With DFT (r2SCAN), we obtain for La2 Mg4 Pd1 Pt1 (space group Amm2, no. 38) a unit cell volume (Z = 2) of 377.8 Å³.
Calculations on Rb2MnSn2O6 (space group C2221) with PBE+U yield a unit cell volume (44 atoms) of 901.1 Å³.
With r2SCAN+rVV10, we obtain for F1 Li1 (space group I4/mmm, no. 139) (remark: doubtful: two programs disagree under rVV10) a unit cell volume of 80.45 Å³ and a number of formula units Z of 4.
With PET-OMat-S (machine-learned potential), we obtain for Ga4 Ir1 Pt1 Sr2 (space group Pm, no. 6) a unit cell volume of 176.3 Å³, a number of formula units Z of 1 and a volume per atom of 22.04 Å³.
Calculations on NaCl-type ZrS with MS0 yield a unit cell volume (Z = 4) of 142.3 Å³ and a volume per atom of 17.79 Å³.
With MACE-MPA-0 (machine-learned potential), we obtain for tetragonal Mo2B (space group I4/mcm) a unit cell volume of 144.3 Å³, a number of formula units Z of 4 and a volume per atom of 12.03 Å³.
Calculations on In1 Rh2 Ti1 (space group Fm-3m, no. 225) with DFT (PBEsol) yield a unit cell volume of 244.5 Å³ and a number of atoms in the cell of 16.
Calculations on L10 TiGa with DFT (PBE) yield a unit cell volume of 31.54 Å³, a number of atoms in the cell of 2 and a volume per atom of 15.77 Å³.
Calculations on Al1 Fe1 Ga1 (space group I4mm, no. 107) with DFT (r2SCAN) yield a unit cell volume of 77.58 Å³, a number of formula units Z of 2 and a volume per atom of 12.93 Å³.
Calculations on delafossite AgAlO2 (space group R-3m, no. 166) with PBEsol+D3 yield a unit cell volume (hexagonal axes) of 130.5 Å³ and a number of formula units Z of 3.
With PBE+D3(BJ), we obtain for Bi1 P1 S1 Te2 (space group R3m, no. 160) a unit cell volume (hexagonal axes, 15 atoms) of 390.5 Å³ and a volume per atom of 26.03 Å³.
With rVV10, we obtain for F7 Pb1 Sb1 (space group P-1, no. 2) a unit cell volume (18 atoms) of 255.2 Å³.
Calculations on Ge1 O5 Sr1 Ti1 (space group P2_1/c, no. 14) with DFT (r2SCAN) yield a unit cell volume (Z = 4) of 409.3 Å³.
With r2SCAN+D4, we obtain for wurtzite CdS (space group P6_3mc, no. 186) a unit cell volume of 100.7 Å³, a number of formula units Z of 2 and a volume per atom of 25.19 Å³.
Calculations on CaMg2Sb2 (space group P-3m1) with DFT (r2SCAN) yield a unit cell volume of 142.7 Å³, a number of atoms in the cell of 5 and a volume per atom of 28.53 Å³.
With DFT (r2SCAN), we obtain for Ag9 Au6 K1 Rb2 (space group Cmmm, no. 65) a unit cell volume of 795.6 Å³ and a number of formula units Z of 2.
Calculations on Pd8 Si1 Ta3 (space group P-6m2, no. 187) with SevenNet-0 (machine-learned potential) yield a unit cell volume (Z = 1) of 188.4 Å³.
With MACE-MPA-0+D3(BJ) (machine-learned potential), we obtain for ordered Ge0.75Si0.25O2 (space group C2/m, no. 12) a unit cell volume of 218.9 Å³ and a number of atoms in the cell of 24.
Calculations on BaPbO3 (space group C2/m) with MACE-MPA-0+D3(BJ) (machine-learned potential) yield a unit cell volume of 357.8 Å³ and a number of formula units Z of 4.
With PET-OMAD-S (machine-learned potential), we obtain for Si2 Ti1 Zr1 (space group Pmmn, no. 59) a unit cell volume of 129.8 Å³ and a number of formula units Z of 2.
Calculations on Nb2 Si2 W1 (space group P4/mbm, no. 127) with PET-OMat-S (machine-learned potential) yield a unit cell volume (10 atoms) of 155.3 Å³.
Calculations on HfSe2 (space group P21/c) with MS0 yield a unit cell volume of 279.6 Å³ and a number of formula units Z of 4.
Calculations on O5 Ti2 Zn2 (space group P2_1/m, no. 11) with r2SCAN+U yield a unit cell volume (18 atoms) of 193.7 Å³.
With r2SCAN+D4+SOC, we obtain for Cu3 P1 S1 Se3 (space group Cm, no. 8) a unit cell volume of 308.8 Å³ and a number of atoms in the cell of 16.